crystal & space group & theory & bulk elastic modulus [GPa] \\
\hline
Pd7GaGe2 & I4/mmm & r2SCAN & 163 \\
Mo$_{2}$(PO$_{4}$)$_{3}$ & P1 & r²SCAN+U & 52 \\
Hf$_{2}$FeAl$_{3}$ & R$\bar{3}$m & r2SCAN & 132 \\
Ge$_{3}$AsP$_{2}$ & C2/m & r2SCAN & 25 \\
Sr$_{2}$MgOsSi$_{2}$ & P4/nmm & r2SCAN & 52 \\
CuNi$_{3}$O$_{6}$ & Cmmm & r2SCAN & 222 \\
V$_{2}$Mo$_{5}$ & C2/m & r2SCAN & 253 \\
Ta$_{2}$Mn$_{3}$Ge & P6$_{3}$/mmc & r2SCAN & 180 \\
C$_{26}$H$_{22}$CuN$_{4}$O$_{10}$ & P$\bar{1}$ & r²SCAN+rVV10 & 14 \\
Al$_{11}$S$_{16}$ & P$\bar{4}$m2 & r2SCAN & 84 \\
Ca$_{4}$Ni$_{2}$Zn$_{3}$ & C2/m & r2SCAN & 41 \\
YRhPdIn & F$\bar{4}$3m & r2SCAN & 126 \\
AuAg2Sn4 & C2/m & PBEsol & 76 \\
NiFeTe & P$\bar{3}$m1 & r²SCAN+rVV10 & 55 \\
MnAl$_{2}$Ge & P6$_{3}$/mmc & MACE-MPA-0 (machine-learned potential) & 118 \\
HfNbTi$_{2}$N$_{4}$ & I4/mmm & PBEsol & 301 \\
CrZr$_{2}$VN$_{4}$ & R$\bar{3}$m & r2SCAN & 245 \\
Fe$_{6}$NO & R$\bar{3}$ & PET-OMat-S (machine-learned potential) & 75 \\
TiWZn$_{4}$ & F$\bar{4}$3m & MACE-MPA-0 (machine-learned potential) & 177 \\
V$_{4}$NiGaC$_{2}$ & P$\bar{6}$m2 & PBEsol & 211 \\
huntite-type NdGa$_{3}$(BO$_{3}$)$_{4}$ & - & r2SCAN & 192 \\
BaAu$_{2}$InGe & P4/nmm & r2SCAN & 69 \\
ScPd$_{2}$Al & I4/mmm & r2SCAN & 142 \\
SmCuPb & P6$_{3}$/mmc & r2SCAN & 73 \\